First-principles data

Sr2PtAs2 (Cmc2_1), temperature: 600, bands: hse06, carriers: holes, doping: 19
functional: AMSET without the carriers' screening of phonons (r2SCAN's bands fitted to HSE06's, with spin-orbit coupling)
AMSET thermopower at 600 K for 10¹⁹ cm⁻³ hole doping: 392 μV/K
(S²σ)_max for hole doping (AMSET, T = 600 K): 6.9 μW/(cm K²)
peak thermoelectric power factor (PF) for holes along the most favorable axis calculated with AMSET at 600 K: 18.2 μW/(cm K²)
thermoelectric power factor (PF) anisotropy ratio, best/worst axis, with hole doping optimized for the best axis (AMSET, T = 600 K): 1000
ZT_max (p-type, T = 600 K, κ_ph assumed): 0.32

Cu2SO4 (Fddd), temperature: 600, bands: hse06, carriers: holes, doping: 19
functional: AMSET without the carriers' screening of phonons (r2SCAN's bands fitted to HSE06's, with spin-orbit coupling)
AMSET thermopower at 600 K for 10¹⁹ cm⁻³ hole doping: 610 μV/K
(S²σ)_max for hole doping (AMSET, T = 600 K): 2.1 μW/(cm K²)
peak thermoelectric power factor (PF) for holes along the most favorable axis calculated with AMSET at 600 K: 4.1 μW/(cm K²)
thermoelectric power factor (PF) anisotropy ratio, best/worst axis, with hole doping optimized for the best axis (AMSET, T = 600 K): 4.2
ZT_max (p-type, T = 600 K, κ_ph assumed): 0.12

CuMg2InSe4 (I-42m), temperature: 600, bands: hse06, carriers: holes, doping: 19
functional: AMSET without the carriers' screening of phonons (r2SCAN's bands fitted to HSE06's, with spin-orbit coupling)
AMSET thermopower at 600 K for 10¹⁹ cm⁻³ hole doping: 477 μV/K
(S²σ)_max for hole doping (AMSET, T = 600 K): 11.1 μW/(cm K²)
peak thermoelectric power factor (PF) for holes along the most favorable axis calculated with AMSET at 600 K: 12.7 μW/(cm K²)
thermoelectric power factor (PF) anisotropy ratio, best/worst axis, with hole doping optimized for the best axis (AMSET, T = 600 K): 1.6
ZT_max (p-type, T = 600 K, κ_ph assumed): 0.50

RuGa2 (Fddd), temperature: 600, bands: hse06, carriers: holes, doping: 19
functional: AMSET (r2SCAN's bands fitted to HSE06's, with spin-orbit coupling)
AMSET thermopower at 600 K for 10¹⁹ cm⁻³ hole doping: 205 μV/K
(S²σ)_max for hole doping (AMSET, T = 600 K): 63.5 μW/(cm K²)
peak thermoelectric power factor (PF) for holes along the most favorable axis calculated with AMSET at 600 K: 65.1 μW/(cm K²)
thermoelectric power factor (PF) anisotropy ratio, best/worst axis, with hole doping optimized for the best axis (AMSET, T = 600 K): 1.1
ZT_max (p-type, T = 600 K, κ_ph assumed): 0.74